DFT results

[r2SCAN+D3(BJ)] CH4 (space group #15): volume of the conventional unit cell = 176.7 Å³, number of formula units Z = 4
[r2SCAN+U] Sr2Cr2F10·H2O (space group #64): conventional cell volume = 1648 Å³, number of atoms in the cell = 136
[GGA-PBE] GeSiO4 (space group F-43m): unit-cell volume (24 atoms) = 460.2 Å³
[GGA-PBEsol] Mg3Zn3SSe5 (space group P3m1): conventional cell volume (12 atoms) = 283.7 Å³, volume per atom = 23.64 Å³
[r2SCAN+D3(BJ)] Na3Ca3P2Sb (space group #189): volume of the unit cell (9 atoms) = 216.6 Å³, volume per atom = 24.07 Å³
[r²SCAN] Ge2Si (space group P-42m): unit cell volume (24 atoms) = 523.0 Å³
[r²SCAN] AgAlO2 (space group I-42d): cell volume (16 atoms) = 202.4 Å³
[r²SCAN] FrCdCl3 (space group #221): volume of the conventional unit cell = 147.6 Å³, number of formula units Z = 1
[PET-MAD-S 1.6+D3(BJ) (machine-learned potential)] Mo3WS4Se4 (space group #1): unit-cell volume = 231.2 Å³, number of atoms in the cell = 12
[AM05] WNb2Mo5 (space group #139): volume of the unit cell = 252.5 Å³, number of atoms in the cell = 16
[GGA-PBEsol] CaEuFe4Si4 (space group Cmmm): volume of the unit cell (20 atoms) = 299.2 Å³
[r²SCAN] YTc2 (space group #227): unit-cell volume (24 atoms) = 440.9 Å³, volume per atom = 18.37 Å³
[r²SCAN] MoO3 (space group #19): unit cell volume = 722.4 Å³, number of atoms in the cell = 48
[DFT-LDA] HfTiZnGa (space group #119): volume of the conventional unit cell (Z = 2) = 125.6 Å³, volume per atom = 15.70 Å³
[HSE] half-Heusler ThPtSn: unit cell volume (Z = 4) = 310.7 Å³
[r2SCAN+rVV10] Na7Mg8CdOF23 (space group #6): unit-cell volume (40 atoms) = 440.0 Å³
[DFT-LDA] LiGaO2 (space group #194): cell volume (8 atoms) = 84.03 Å³
[r2SCAN+rVV10] InSiTe3 (space group #162): unit cell volume (Z = 2) = 312.8 Å³
[GGA-PBEsol] BaAg2As2 (space group #139): unit-cell volume (Z = 2) = 226.5 Å³
[HSEsol] EuIn2As2 (space group P63/mmc): conventional cell volume (Z = 2) = 271.1 Å³
[PET-OMat-S (machine-learned potential)] Cs2Rh2NiS4 (space group Cmme): unit cell volume (Z = 4) = 940.1 Å³
[r²SCAN] Na2CdSi2O6 (space group Pmn21): volume of the unit cell (66 atoms) = 814.4 Å³, volume per atom = 12.34 Å³
[r²SCAN] BaAg2SiS4 (space group #121): cell volume V = 369.1 Å³, number of atoms in the cell = 16
[r²SCAN] Sc6Sb5Te (space group #12): conventional cell volume (Z = 2) = 610.3 Å³
[GGA-PBEsol] AlInGa6As2Sb6 (space group #8): conventional cell volume = 892.4 Å³, number of formula units Z = 2, volume per atom = 27.89 Å³
[r2SCAN+rVV10] inverse perovskite Ba3SiO: unit cell volume (Z = 4) = 623.4 Å³, volume per atom = 31.17 Å³
[B3LYP] RbCl2F (space group P4/mmm): cell volume (Z = 1) = 115.8 Å³
[r²SCAN] LaAlSe2 (space group #31): cell volume (Z = 2) = 196.3 Å³
[HSE] AgAsO2 (space group #61): volume of the conventional unit cell = 607.4 Å³, number of formula units Z = 8
[r2SCAN+D3(BJ)-ATM+SOC] beta-TaNO (space group #14): unit-cell volume (Z = 4) = 127.3 Å³
[MACE-MPA-0 (machine-learned potential)] Ta3SiGe5 (space group C2): unit cell volume (Z = 2) = 285.6 Å³
[r2SCAN+D3(BJ)] Y3Zn2Si4 (space group #12): unit-cell volume = 338.7 Å³, number of formula units Z = 2, volume per atom = 18.82 Å³